Simulation summary

According to PBEsol+DMFT, Ru4IrCoSi2 (P-4m2, No. 115) has an electronic heat capacity coefficient γ of 43.032 mJ/(mol K²). According to r²SCAN, Ca4P2O (I4/mmm) has a lowest optical phonon at the zone centre (negative if imaginary) of 105.1 cm⁻¹, a mean linear thermal expansion coefficient at 300 K of 14.43 10⁻⁶/K, a thermal expansion coefficient across the c axis at 300 K of 10.90 10⁻⁶/K, a thermal expansion coefficient along the c axis at 300 K of 21.48 10⁻⁶/K, a mean Grüneisen parameter at 300 K of 1.683 and a heat capacity at constant pressure at 300 K of 160.79 J/(mol K). At the PBEsol+DMFT level, TaCr6Ge6 (P6/mmm) shows an electronic heat capacity coefficient γ of 40.74 mJ/(mol K²). According to PBEsol+DMFT, BaRh2Ge2 (I4/mmm, No. 139) has an electronic heat capacity coefficient γ of 2.925 mJ/(mol K²).